* La$_{3}$Pt$_{4}$Sb$_{4}$ (Immm, #71): r2SCAN electrons per atom (filled shells, La 5d) 2.1, band centre from the Fermi level (filled shells, La 5d) -2.64 eV, electrons per atom (filled shells, La 4f) 0.2, band centre from the Fermi level (filled shells, La 4f) -2.06 eV, electrons per atom (filled shells, Pt 5d) 9.1, band centre from the Fermi level (filled shells, Pt 5d) -3.50 eV
* Y3VO5(OH)3 (P21/m): r2SCAN+U and HSE06 highest polar longitudinal frequency 3762 cm-1
* Ac8Ru4O19 (P-4): PBEsol bulk modulus 112 GPa
* BeP$_{2}$ (C2/c, #15): r2SCAN highest polar longitudinal frequency 663 cm-1
* Tl$_{2}$TiF$_{6}$ (P-3m1, #164): r2SCAN shifted to the HSE06 gap onset of direct absorption at 1 per μm 5.23 eV, calculated onset above band gap 0.11 eV, onset of direct absorption at 10 per μm 5.32 eV, direct absorption at 589 nm 0.00 per μm, efficiency of an ideal solar cell 0.5 μm thick by direct absorption 0.0 %
* C3H5N3O2 (Pna21): HSE06 calculated band gap 5.85 eV
* NiSc$_{2}$SnO$_{6}$ (R3, #146): r2SCAN+U Neel temperature 5.4 K, mean field temperature 7.2 K, Curie Weiss temperature -4.8 K, magnon bandwidth 2.0 meV, fastest magnon speed 1.1 km/s, slowest magnon speed 0.62 km/s
* hexagonal cobalt (0001) grown on tantalum dioxide (100): r2SCAN+rVV10 work of separation 1.95 J/m², shortest distance across 1.98 Å, contact potential 0.493 eV
* monoclinic ZrO$_{2}$ (P2$_{1}$/c, #14), substitutional carbon on the oxygen site paired with substitutional carbon on the oxygen site: HSE06 (remark: a level of C_O–C_O may be missing) metastable transition level above valence band (+5/+4) 1.03 eV, metastable transition level below conduction band (+5/+4) 4.18 eV, metastable transition level above valence band (+4/+3) 3.55 eV, metastable transition level below conduction band (+4/+3) 1.66 eV, metastable transition level above valence band (+3/+2) 1.21 eV, metastable transition level below conduction band (+3/+2) 3.99 eV
* Ra3Am2O7 (I4/mmm): r2SCAN volume 18.6 Å³/atom
* Cu$_{2}$MnSnTe$_{2}$Se$_{2}$ (C2, #5): r2SCAN+rVV10 bulk modulus 57 GPa
* K2CdCl2Br2 (I4/mmm): TASK electron effective mass 0.58 m_e
* AcMoO$_{4}$Br (C2/m, #12): r2SCAN shifted to the HSE06 gap refractive index at long wavelengths 1.91, electronic permittivity 3.66, refractive index at 589 nm 1.96, birefringence at long wavelengths 0.119, birefringence at 589 nm 0.132, Abbe number 27
* Li$_{2}$TaO$_{3}$ (Immm, #71), (001)-oriented surface, terminated by Li over O: r2SCAN work function 2.30 eV
* GaSe2 (P1), at 600 K: r2SCAN+rVV10 lattice thermal conductivity within one 100 nm grain (a) 2.4 W/(m K), lattice thermal conductivity within one 100 nm grain (b) 0.90 W/(m K), lattice thermal conductivity within one 100 nm grain (c) 1.1 W/(m K)
* TaMnRhGa (F-43m, #216): HSE06 calculated least direct gap 1.41 eV, calculated band gap with spin-orbit coupling 0.75 eV, calculated least direct gap with spin-orbit coupling 1.31 eV
* ScGe$_{2}$ (Cmcm, #63), T/K = 300: r2SCAN median speed (heat carriers along the best direction) 2.2 km/s, median lifetime (heat carriers along the best direction) 8.7 ps
* MnNiCu$_{2}$ (I4/mmm, #139), lattice fixed to that of MnPtCu$_{2}$: HISS calculated band gap 0.00 eV
* Ba$_{6}$In$_{2}$O (Fm-3m, #225), (111)-oriented surface, terminated by Ba$_{3}$In over O: r2SCAN work function 2.78 eV
* ordered Cd$_{0.8}$Zn$_{0.2}$Te (R3m, #160): r2SCAN+rVV10 and r2SCAN electron Frohlich coupling 0.295, electron polaron binding 6.3 meV, electron polaron mass 0.10 m_e, hole Frohlich coupling 0.648, hole polaron binding 14 meV, hole polaron mass 0.52 m_e
* Si, substitutional nitrogen dopant paired with interstitial nitrogen: HSE06 (remark: shallow levels aren't counted) only stable charge 0 e
* Bi4O7 (P-1), electrons: HSE06 + SOC Seebeck coefficient at 600 K (doping 1e+18 per cm³) -614 μV/K, Seebeck coefficient at 600 K (doping 1e+19 per cm³) -416 μV/K, Seebeck coefficient at 600 K (doping 1e+20 per cm³) -222 μV/K, Seebeck coefficient at 600 K (doping 1e+21 per cm³) -62 μV/K
* Ca3Zn8In (R3m): r2SCAN states at the Fermi level per eV per atom of its element (Ca 3d) 0.55, states at the Fermi level per eV per atom of its element (Zn 3d) 0.008, states at the Fermi level per eV per atom of its element (In 5s) 0.083, states at the Fermi level per eV per atom of its element (In 5p) 0.35
* CrSbO4 (I-4m2): r2SCAN+U distance to the next valence band of its spin 0.93 eV
* BaSr$_{2}$As$_{4}$ (Fdd2, #43): r2SCAN+rVV10 electrons per atom (filled shells, Ba 5p) 6.0, band centre from the valence band top (filled shells, Ba 5p) -13.02 eV, electrons per atom (filled shells, As 4s) 1.7, band centre from the valence band top (filled shells, As 4s) -9.93 eV, electrons per atom (filled shells, As 4p) 4.2, band centre from the valence band top (filled shells, As 4p) -1.96 eV
* Hf$_{3}$TiS$_{4}$Se$_{4}$ (Cm, #8), sheet, 1L: r2SCAN+D3(BJ) cleavage energy 0.36 J/m2
* PuNaSiS4 (#2): HSE06 calculated least direct gap 2.87 eV
* Mn$_{2}$Ga$_{2}$Se$_{5}$ (P-3m1, #164), T/K = 600: r2SCAN+rVV10 median free path (heat carriers) 9.7 nm, median speed (heat carriers) 1.9 km/s, median lifetime (heat carriers) 5.1 ps
* NiRuAs6 (C2/m): r2SCAN electrons per atom (filled shells, Ni 3d) 8.7, band centre from the Fermi level (filled shells, Ni 3d) -2.84 eV, electrons per atom (filled shells, Ru 4d) 7.4, band centre from the Fermi level (filled shells, Ru 4d) -2.45 eV, electrons per atom (filled shells, As 4s) 1.7, band centre from the Fermi level (filled shells, As 4s) -11.11 eV
* NbRuFeIn (F-43m, #216), under biaxial strain of +3% in the (001) plane: PBEsol+SOC density of states within about 0.2 eV of the Fermi level 0.327 states/eV per atom, mean Fermi velocity 1.932 10⁵ m/s
* Mn$_{2}$Pt$_{9}$Bi (P4/mmm, #123): r2SCAN field gradient Vzz (Mn) -0.22 ×10²¹ V/m², field gradient's asymmetry (Mn) 0.00, quadrupole coupling size (Mn) 1.78 MHz, highest NQR line (Mn) 0.535 MHz, field gradient Vzz (Bi) 18.4 ×10²¹ V/m², field gradient's asymmetry (Bi) 0.00
* pyroxene CaZnGe$_{2}$O$_{6}$: r2SCAN strongest Raman line 834 cm-1, strongest Raman line percent of area 37, strongest Raman line efficiency 170 ×10⁻⁹ per cm per sr, total Raman efficiency 470 ×10⁻⁹ per cm per sr, mean electronic permittivity 3.48